Calculated properties

According to r²SCAN, BiTa3O9 (P21/m) has a K_0 of 120 GPa.

At the r²SCAN level, Pd5CaGe2 (Immm) shows a K_0 of 122 GPa.

At the r²SCAN level, ZnPd2Sr2 (C2/c) shows a K_0 of 54 GPa.

According to r²SCAN, Al5Ti4Cu (P4/mmm) has a K_0 of 123 GPa.

According to r²SCAN, BiSc4P3 (P63/mmc) has a K_0 of 91 GPa.

According to r²SCAN, ZrSc4N5 (I4/m) has a K_0 of 225 GPa.

At the PET-MAD-S 1.6+D3(BJ) (machine-learned potential) level, CI5NS2 (P-1) (remark: doubtful: it relaxed to a cell whose proportions differ from the given one's by over 8%) shows a K_0 of 8 GPa.

According to r²SCAN, Sc2MgS3 (P-3m1) has a K_0 of 95 GPa.

At the PET-OMat-S (machine-learned potential) level, AlMo5Ti4 (P4/mmm) shows a K_0 of 164 GPa.

According to r²SCAN, BeCN2 (I-42d) has a K_0 of 113 GPa.

At the r²SCAN level, Ge2OF5 (C2/m) shows a K_0 of 82 GPa.

At the r²SCAN level, Pt2FeV (Pmmn) shows a K_0 of 208 GPa.

According to r²SCAN, Ir3TiY2 (P63/mmc) has a K_0 of 174 GPa.

At the r²SCAN level, AlFe4Hf3 (P4/mmm) shows a K_0 of 152 GPa.

At the rVV10 level, Sn3Hf2S10 (P-3m1) shows a K_0 of 38 GPa.

According to r²SCAN, LaY2Pd2Al7 (R-3m) has a K_0 of 96 GPa.